At the r2SCAN+rVV10 level, the bismuth indium bromide BiInBr6 (R-3, No. 148) shows a formation energy of -0.86 eV/atom. According to r2SCAN+rVV10, KAgH2 (I4/mcm) has a formation energy of -0.11 eV/atom. According to DFT (r2SCAN), BaSnF5 (I4/mmm) has a formation energy of -3.28 eV/atom. At the DFT (r2SCAN) level, NaKGeF6 (P4/nmm, No. 129) shows a formation energy of -2.96 eV/atom. At the DFT (r2SCAN) level, the Pt-Be compound PtBe2 (P6222, No. 180) shows a formation energy of -0.64 eV/atom. According to DFT (PBEsol), the titanium tantalum silicide TiTaSi2 (P4/mmm, No. 123) has a formation energy of -0.38 eV/atom. At the DFT (r2SCAN) level, the sodium hafnium phosphide NaHf3P4 (R-3m, No. 166) shows a formation energy of -1.19 eV/atom. According to DFT (r2SCAN), the Ce-Ru-Cu compound CeRuCu (P4/nmm, No. 129) has a formation energy of -0.25 eV/atom.